First-principles data

formula	space group	functional	ΔE_f [eV/atom]
In4AlSb5	I-4m2	LDA	-0.1